- BaLaNi2As2 [P-3m1]: PET-OMat-S (machine-learned potential) unit cell volume 135.3 Å³, number of formula units Z 1
- Rb4Ce3TbS8 [R-3m]: r2SCAN+rVV10 unit cell volume (hexagonal axes) 1392 Å³, number of atoms in the cell 48, volume per atom 29.01 Å³
- BeZnS2 [I-42d]: r²SCAN unit cell volume (Z = 4) 269.2 Å³, volume per atom 16.83 Å³
- Ca2RhZrO6 [P21/c]: r²SCAN unit cell volume 241.8 Å³, number of formula units Z 2
- CdInGaGeN4 [I-4]: BLYP+D3 unit cell volume (Z = 2) 224.4 Å³
- RbAgSe [P63/mmc]: GGA-PBE unit cell volume (Z = 2) 185.9 Å³, volume per atom 30.99 Å³
- Ir11Ni [P-6m2]: GFN1-xTB (tight binding) unit cell volume (Z = 1) 181.8 Å³
- YAlBr6 [R3]: r²SCAN unit cell volume (hexagonal axes, Z = 3) 781.0 Å³
- Sc4SnC2Sb [P-6m2]: r²SCAN unit cell volume (8 atoms) 145.0 Å³, volume per atom 18.12 Å³
- Bi5Ru2O12 [C2/m]: r²SCAN unit cell volume (Z = 2) 547.2 Å³
- Zn2SSe [P-4m2]: Stillinger-Weber (force field) unit cell volume 170.8 Å³, number of formula units Z 2, volume per atom 21.35 Å³
- Pb2HfGeN4 [Cm]: CAM-B3LYP unit cell volume (16 atoms) 263.8 Å³
- Mg3Hf3Zr [P63/m]: GGA-PBEsol unit cell volume 301.7 Å³, number of atoms in the cell 14, volume per atom 21.55 Å³
- MoAs [I41md]: GGA-PBEsol unit cell volume 127.2 Å³, number of atoms in the cell 8
- ZrTaNb6 [Amm2]: optB86b-vdW unit cell volume (Z = 2) 292.2 Å³
- Hf3AlN2 [Immm]: PET-OMAD-S (machine-learned potential) unit cell volume 173.0 Å³, number of formula units Z 2
- YHfZr6Cu4 [I4mm]: MACE-MPA-0 (machine-learned potential) unit cell volume (24 atoms) 478.6 Å³
- In2Ga2SbAs3 [P4mm]: r2SCAN+SOC unit cell volume 183.7 Å³, number of formula units Z 1, volume per atom 22.97 Å³
- BeCd4Se5 [I-4]: PET-OMat-S+D3(BJ) (machine-learned potential) unit cell volume 513.9 Å³, number of atoms in the cell 20, volume per atom 25.70 Å³
- LiBeAs [P63/mmc]: revPBE unit cell volume (6 atoms) 97.05 Å³
- Th3Si2 [P4/mbm]: HSE06+D3 unit cell volume (Z = 2) 243.8 Å³, volume per atom 24.38 Å³
- YLuO3 [Pnma]: GGA-PBEsol unit cell volume 265.5 Å³, number of formula units Z 4
- GeSn10C [P3m1]: GFN1-xTB (tight binding) unit cell volume 349.8 Å³, number of formula units Z 1
- TbMgSb [I4/mmm]: r2SCAN+rVV10 unit cell volume (12 atoms) 296.9 Å³
- HgZn4Te3S2 [P1]: Stillinger-Weber (force field) unit cell volume 257.9 Å³, number of formula units Z 1, volume per atom 25.79 Å³
- V4SiC2S [P-6m2]: PET-OMat-S (machine-learned potential) unit cell volume (8 atoms) 90.73 Å³
- HfMoN [P4/nmm]: r²SCAN unit cell volume 78.78 Å³, number of formula units Z 2
- CuSn4 [P4/nbm]: r2SCAN+SOC unit cell volume (10 atoms) 242.0 Å³
- Cu3Ni2 [P4/mmm]: GGA-PBE unit cell volume (10 atoms) 114.7 Å³, volume per atom 11.47 Å³
- LaAu2Al3 [P6/mmm]: r²SCAN unit cell volume (6 atoms) 118.0 Å³
- Li2TlBiBr6 [R-3]: GAM unit cell volume (hexagonal axes, Z = 3) 1092 Å³
- ordered Ta0.25Nb0.75Mo [Pmm2]: HSE unit cell volume 134.6 Å³, number of atoms in the cell 8